DFT results

According to rigid-ion Morse (force field), polar orthorhombic ZrO$_2$ has a conventional cell volume of 137.0 Å³ and a number of atoms in the cell of 12.

At the DFT (PBEsol) level, CdTiSO$_6$ (P312, no. 149) shows a conventional cell volume (9 atoms) of 96.73 Å³.

At the DFT (PBEsol) level, NbTiO4 (Cm) shows a conventional cell volume (Z = 4) of 300.4 Å³ and a volume per atom of 12.51 Å³.

According to optB88-vdW, LaTlSTe (R3m) has a conventional cell volume (hexagonal axes) of 401.6 Å³ and a number of atoms in the cell of 12.

At the DFT (r2SCAN) level, CsAgH2 (C2/c) shows a conventional cell volume (16 atoms) of 357.9 Å³.

At the hybrid DFT (HSE06) level, La4AsS7 (P-4m2) shows a conventional cell volume of 272.2 Å³ and a number of formula units Z of 1.

At the DFT (PBE) level, cubic HgTe (F-43m, no. 216) shows a conventional cell volume of 294.2 Å³ and a number of atoms in the cell of 8.

According to hybrid DFT (HSE06), SnSO$_4$ (Pnma, no. 62) has a conventional cell volume (Z = 4) of 414.5 Å³ and a volume per atom of 17.27 Å³.